Calculated properties

Bi8K2Se13 (C2/m) by r2SCAN+rVV10 shifted to the HSE06 gap → static refractive index n(0) 3.58, optical permittivity ε_opt 12.8, 589 nm refractive index 4.83, long-wavelength birefringence 0.313, birefringence Δn at 589 nm 0.994, photon energy hν at the 1 per micron onset of direct absorption 1.66 eV